Simulation summary

formula & space group & functional & formation energy relative to the convex hull [meV atom⁻¹] & cohesive energy (E$_{coh}$) [eV/atom] & N(E$_{F}$) [per eV per atom] & Sommerfeld parameter γ from the bare DOS at E$_{F}$ [mJ/(mol K²)] & density ρ [g/cm^3] & formation energy E$_{f}$ calculated with spin–orbit coupling (SOC) [eV/atom] \\
\hline
Hf$_{6}$Al$_{6}$N & Fd$\bar{3}$m & r²SCAN & 10 & 5.67 & 0.46 & 14.0 & 9.30 & -0.707 \\